Calculated properties

AgAuH₂F₈ (space group C2/m) / r²SCAN+rVV10 / average Bader volume of Ag: 19.1 Å3 / average Bader volume of Au: 11.6 Å3 / average Bader volume of H: 1.1 Å3 / average Bader volume of F: 14.1 Å3
ordered ZnSe₀.₅S₀.₅ (space group R3m), Ce-on-Zn substitution (Ce(Zn)), 3a position with (x, y, z) = (0, 0, 0.49) / r²SCAN with HSE06 band edges (remark: further charges may be stable) / transition level ε(0/+1) measured from the VBM: 2.55 eV / transition level ε(0/+1) measured down from the CBM: 0.06 eV
yttrium iridium oxide (YIrO₅) (space group C2/c) / r2SCAN / computed Eg (with SOC): 0.00 eV
Y3NS3 (space group Pnma) / r2SCAN / per-axis rms displacement of Y atoms from equilibrium at 0 K: 0.039 Å / per-axis rms displacement of N atoms from equilibrium at 0 K: 0.055 Å / per-axis rms displacement of S atoms from equilibrium at 0 K: 0.051 Å